compound; space group; functional; result
Mn3CrSe6; R-3; r²SCAN; "energy above the ground-state hull 42 meV/atom; cohesive energy of the solid 3.60 eV/atom; electronic DOS g(EF) 0.36 per eV per atom; bare electronic specific heat coefficient γ 8.5 mJ/(mol K²); ρ 5.44 g/cm^3"
Zr₆PtAl₂; P6̄2m; r²SCAN; "energy above the ground-state hull 8 meV/atom; cohesive energy of the solid 5.76 eV/atom; electronic DOS g(EF) 0.97 per eV per atom; bare electronic specific heat coefficient γ 20.52 mJ/(mol K²); ρ 7.00 g/cm^3; energy of formation including the spin-orbit interaction -0.541 eV/atom"
YAg₂; I4/mmm; r²SCAN; "energy above the ground-state hull 0.0 meV/atom; cohesive energy of the solid 3.60 eV/atom; electronic DOS g(EF) 0.38 per eV per atom; bare electronic specific heat coefficient γ 2.70 mJ/(mol K²); ρ 7.94 g/cm^3"
Sc₆RhIn₂; P6̄2m; r²SCAN; "energy above the ground-state hull 26 meV/atom; cohesive energy of the solid 4.37 eV/atom; electronic DOS g(EF) 0.64 per eV per atom; bare electronic specific heat coefficient γ 13.68 mJ/(mol K²); ρ 4.91 g/cm^3"